{"formula": "GaIr3Sc2", "sg": "#166", "xc": "r²SCAN", "density of states within about 0.2 eV of the Fermi level [states/eV per atom]": 0.613, "Drude plasma energy (mean over directions) [eV]": 4.098, "Drude plasma energy (in the basal plane) [eV]": 3.167, "Drude plasma energy (along c) [eV]": 5.506, "resistivity times mean free path, ρλ (mean over directions) [10⁻¹⁶ Ω m²]": 13.12, "resistivity times mean free path, ρλ (in the basal plane) [10⁻¹⁶ Ω m²]": 18.59}
{"formula": "HfTi3C4", "sg": "#65", "xc": "LDA", "density of states within about 0.2 eV of the Fermi level [states/eV per atom]": 0.154}
{"formula": "(110)-oriented ZnNbSc2 surface", "sg": "#123", "case": "film thickness 4.3 Å", "xc": "BLYP", "density of states within about 0.2 eV of the Fermi level [states/eV per atom]": 1.047}
{"formula": "IrB", "sg": "#129", "xc": "HSEsol", "density of states within about 0.2 eV of the Fermi level [states/eV per atom]": 0.230, "mean Fermi velocity [10⁵ m/s]": 6.856}
{"formula": "(100)-oriented CuUC2 surface", "sg": "#129", "case": "film thickness 3.5 Å", "xc": "PBEsol+SOC", "density of states within about 0.2 eV of the Fermi level [states/eV per atom]": 1.496, "largest spin moment on one atom [μB]": 1.067, "largest orbital moment on one atom, in size [μB]": 1.172}
{"formula": "AuZrSc4", "sg": "#123", "xc": "GGA-PBEsol", "density of states within about 0.2 eV of the Fermi level [states/eV per atom]": 1.444, "shear modulus (Hill average) [GPa]": 32.03, "Young's modulus (Hill average) [GPa]": 83.25, "elastic constant C11 [GPa]": 113.3, "elastic constant C12 [GPa]": 30.10, "elastic constant C13 [GPa]": 60.86}
{"formula": "orthorhombic perovskite MoSrO3", "sg": "#74", "case": "uniaxial ε_[001] = +1.5%, ε⊥ = 0", "xc": "HSE", "remark": "doubtful", "density of states within about 0.2 eV of the Fermi level [states/eV per atom]": 0.352}
{"formula": "NbSnS2Se2", "sg": "P-3m1", "case": "+0.5% biaxial strain in the (0001) plane", "xc": "v2-sregTM", "density of states within about 0.2 eV of the Fermi level [states/eV per atom]": 0.377}